[DFT (r2SCAN)] orthorhombic Ti2ZnN [Cmcm, no. 63]: volume of the unit cell (16 atoms) = 202.1 Å³
[DFT (LDA)] rhombohedral Bi4Te2S [R-3m, no. 166]: cell volume (hexagonal axes) = 643.6 Å³, number of formula units Z = 3, volume per atom = 30.65 Å³
[MEAM (force field)] orthorhombic Co2Pt [Pnma, no. 62]: volume of the unit cell = 154.6 Å³, number of atoms in the cell = 12
[DFT-PBEsol] cubic Ba2TiMoO6 [Fm-3m, no. 225]: conventional cell volume (Z = 4) = 510.6 Å³
[PBEsol+D3] trigonal SiBiTe3 [P-31m, no. 162]: conventional cell volume = 311.5 Å³, number of atoms in the cell = 10
[r2SCAN+D4] rhombohedral K3Ag3P2 [R-3m, no. 166]: cell volume (hexagonal axes, 24 atoms) = 623.3 Å³
[DFT (LDA)] tetragonal U2RuC2 [I4/mmm, no. 139]: unit cell volume (10 atoms) = 139.7 Å³
[DFT (r2SCAN)] rhombohedral Ba2NF [R-3m, no. 166]: cell volume V (hexagonal axes, Z = 3) = 275.3 Å³